Task: estimate the r2SCAN+U result for orthorhombic Mn2S3O12 in Pbcn.
Answer: volume of the conventional unit cell (Z = 4) 857.5 Å³

Q: What does r2SCAN+rVV10 give for tetragonal GaInRb2Te4 in I-42m?
A: The unit cell volume is 557.1 Å³, the number of formula units Z is 2 and the volume per atom is 34.82 Å³.

Task: estimate the r2SCAN+rVV10 result for tetragonal AgBaTeF in P4/nmm.
Answer: unit cell volume (8 atoms) 195.8 Å³

Task: estimate the SG4 result for tetragonal V5TiSb2 in P-4m2.
Answer: conventional cell volume (Z = 1) 119.4 Å³

Q: What does GGA-PBEsol give for AlNbCN in C2/m?
A: The conventional cell volume is 160.1 Å³, the number of atoms in the cell is 16 and the volume per atom is 10.00 Å³.

Task: estimate the r²SCAN result for tetragonal OsW in P4/mmm.
Answer: unit-cell volume 29.98 Å³ and number of formula units Z 1

Task: estimate the HSE result for monoclinic PuK2Cl6 in C2/m.
Answer: conventional cell volume 606.9 Å³ and number of formula units Z 2

Task: estimate the r²SCAN result for monoclinic Sr5NaGeSe5 in Cm.
Answer: volume of the conventional unit cell 2935 Å³ and number of formula units Z 8

Q: What does r2SCAN+rVV10 give for monoclinic InBiS2 in P2_1/m?
A: The unit cell volume is 211.1 Å³, the number of atoms in the cell is 8 and the volume per atom is 26.39 Å³.

Q: What does GGA-PBE give for Heusler SnCuNi2?
A: The conventional cell volume is 215.3 Å³ and the number of formula units Z is 4.

Task: estimate the MACE-MPA-0 (machine-learned potential) result for cubic Al3Ir in Pm-3m.
Answer: unit-cell volume (Z = 1) 57.43 Å³

Q: What does r2SCAN-L give for hexagonal AgLuO2 in P6_3/mmc?
A: The cell volume is 126.4 Å³ and the number of atoms in the cell is 8.

Q: What does GFN1-xTB (tight binding) give for rhombohedral Sn3Ge5 in R3?
A: The volume of the unit cell (hexagonal axes, 24 atoms) is 573.3 Å³ and the volume per atom is 23.89 Å³.

Task: estimate the PET-OMat-S (machine-learned potential) result for monoclinic TaSc2BC in C2.
Answer: conventional cell volume (20 atoms) 310.2 Å³

Task: estimate the r2SCAN+rVV10 result for monoclinic GaNaSb4 in C2.
Answer: conventional cell volume 359.5 Å³, number of formula units Z 2 and volume per atom 29.96 Å³

Task: estimate the r2SCAN+U result for monoclinic Sn2FeCd2MgO8 in C2/m.
Answer: unit cell volume (28 atoms) 360.1 Å³

Task: estimate the revTPSS result for orthorhombic InLaO3 in Pnma.
Answer: cell volume V 282.4 Å³ and number of formula units Z 4

Task: estimate the DFT-LDA result for orthorhombic HfO2 in Pmn2_1.
Answer: unit cell volume 64.07 Å³, number of formula units Z 2 and volume per atom 10.68 Å³

Q: What does GGA-PBEsol give for CoCu3Ni4 in P4/mmm?
A: The cell volume is 85.54 Å³, the number of formula units Z is 1 and the volume per atom is 10.69 Å³.

Q: What does DFT-LDA give for CsCl-type RuSc?
A: The volume of the unit cell (2 atoms) is 30.79 Å³.

Q: What does GGA-PBE give for layered perovskite MoSr2O4?
A: The volume of the conventional unit cell is 200.6 Å³ and the number of atoms in the cell is 14.

Q: What does HSE give for trigonal In2Sc4O9 in P-3c1?
A: The cell volume V (Z = 2) is 359.4 Å³ and the volume per atom is 11.98 Å³.

Task: estimate the GGA-PBEsol result for Cs3K3H4F2 in C2.
Answer: unit cell volume (24 atoms) 600.7 Å³ and volume per atom 25.03 Å³

Task: estimate the DFT-LDA result for tetragonal Rb2H2S in I4/mmm.
Answer: unit cell volume 210.2 Å³, number of atoms in the cell 10 and volume per atom 21.02 Å³